Simulation summary

trigonal Co₃Ir (No. 156) by MACE-MPA-0 (machine-learned potential) -> cell volume 145.3 Å³, number of formula units Z 3
tetragonal MgAuP (No. 129) by DFT (PBEsol) -> cell volume (Z = 2) 105.4 Å³
tetragonal Zr₈In₄Cd₃Ga (No. 139) by r2SCAN meta-GGA -> cell volume (Z = 2) 681.8 Å³
rhombohedral In₂Hf₄N₃ (No. 166) by r2SCAN meta-GGA -> cell volume (hexagonal axes) 416.9 Å³, number of atoms in the cell 27, volume per atom 15.44 Å³